Computed values

formula & symmetry & theory & remark & result \\
\hline
VNb$_9$ & P4/mmm, no. 123 & GFN1-xTB (tight binding) & - & unit-cell volume (10 atoms) 178.3 Å³; volume per atom 17.83 Å³ \\
Sr$_3$Ta$_2$ZrO$_9$ & P$\bar{3}$m1, no. 164 & rev-vdW-DF2 & - & unit cell volume (Z = 1) 203.7 Å³; volume per atom 13.58 Å³ \\
Li$_2$InRhO$_4$ & P2/m, no. 10 & PBEsol & - & volume of the conventional unit cell 80.37 Å³; number of formula units Z 1; volume per atom 10.05 Å³ \\
zinc-blende AlP & F$\bar{4}$3m, no. 216 & PBEsol & - & conventional cell volume 163.5 Å³; number of formula units Z 4; volume per atom 20.43 Å³ \\
Nb$_3$N$_4$ & I$\bar{4}$3m, no. 217 & r2SCAN & - & unit cell volume 655.2 Å³; number of atoms in the cell 56; volume per atom 11.70 Å³ \\
marcasite-type OsSb$_2$ & - & PBEsol & - & volume of the unit cell 127.7 Å³; number of atoms in the cell 6; volume per atom 21.28 Å³ \\
Ga3AsSb2 & I-4m2 & PBEsol & - & unit-cell volume 318.2 Å³; number of atoms in the cell 12 \\
Ta$_2$NbNi$_3$B$_3$ & Amm2, no. 38 & PBE & - & volume of the unit cell 200.0 Å³; number of formula units Z 2 \\
PbMg$_5$Se$_4$Te$_2$ & P3m1, no. 156 & PET-OMat-S (machine-learned potential) & - & unit cell volume (Z = 1) 376.5 Å³ \\
CuPt3CrS5 & P3m1 & r2SCAN+rVV10 & - & unit-cell volume 173.8 Å³; number of formula units Z 1 \\
Cu$_2$MnSnTe$_4$ & I$\bar{4}$2m, no. 121 & r2SCAN & - & cell volume (16 atoms) 468.4 Å³ \\
Nd$_3$Co$_{13}$B$_2$ & P6/mmm, no. 191 & PBE & - & conventional cell volume (Z = 1) 239.0 Å³ \\
wurtzite ZnS & P63mc & PBE & - & unit-cell volume 80.59 Å³; number of atoms in the cell 4 \\
SrFeO$_4$ & I4$_1$/amd, no. 141 & HSE06 & - & unit cell volume 369.6 Å³; number of atoms in the cell 24; volume per atom 15.40 Å³ \\
Ti$_3$NbN$_4$ & Pmm2, no. 25 & PBEsol & - & cell volume V (8 atoms) 78.60 Å³; volume per atom 9.825 Å³ \\
PtGaGe & F-43m & PBEsol & - & unit cell volume (12 atoms) 211.2 Å³ \\
Li2ZnGeS4 & I-42m & PBEsol+U & - & volume of the unit cell 310.7 Å³; number of atoms in the cell 16; volume per atom 19.42 Å³ \\
hexagonal CrSi$_2$ & - & MS1 & - & cell volume (Z = 3) 104.9 Å³ \\
Al$_5$Nb$_3$O$_{12}$ & P6$_3$/mmc, no. 194 & r2SCAN+rVV10 & - & unit cell volume 392.4 Å³; number of formula units Z 2 \\
TcAl$_4$ & Im$\bar{3}$m, no. 229 & r2SCAN & - & cell volume (Z = 2) 191.8 Å³; volume per atom 19.18 Å³ \\
InBNSb & P3m1, no. 156 & LDA & - & conventional cell volume 67.03 Å³; number of atoms in the cell 4 \\
O3-LiCrO$_2$ & - & PBEsol & not the ground state & unit cell volume (hexagonal axes, Z = 3) 104.2 Å³; volume per atom 8.682 Å³ \\
Ta$_7$Ni$_6$ & R$\bar{3}$m, no. 166 & EAM (force field) & - & conventional cell volume (hexagonal axes) 555.5 Å³; number of atoms in the cell 39 \\
Mg3WN3 & Cmcm & HSE12s & - & unit cell volume 317.0 Å³; number of formula units Z 4 \\
rock-salt TiC & - & r2SCAN & - & unit cell volume 81.25 Å³; number of formula units Z 4 \\
W$_6$ZnSi & Pm$\bar{3}$, no. 200 & HSE06 & - & unit-cell volume 119.4 Å³; number of atoms in the cell 8 \\
Ca4Y2NiPt & Amm2 & r2SCAN & - & conventional cell volume (16 atoms) 475.5 Å³ \\
PdGa & P2$_1$3, no. 198 & MACE-MPA-0 (a learned potential that was trained on PBE), at its own relaxed structure and not DFT's & - & unit-cell volume 121.4 Å³; number of atoms in the cell 8 \\
Zr$_3$N$_4$ & Pnma, no. 62 & MACE-MPA-0 (machine-learned potential) & - & cell volume V (Z = 4) 355.0 Å³ \\
Pb$_2$Zr$_2$N$_3$F$_3$ & Pmmm, no. 47 & LDA & - & volume of the unit cell 143.9 Å³; number of formula units Z 1 \\
Ba$_2$Ge$_2$C$_3$ & C2/m, no. 12 & PBEsol & - & unit cell volume (Z = 12) 1860 Å³ \\
Ba2FeCrO8 & I-4 & r2SCAN+U & - & volume of the conventional unit cell 373.4 Å³; number of atoms in the cell 24; volume per atom 15.56 Å³ \\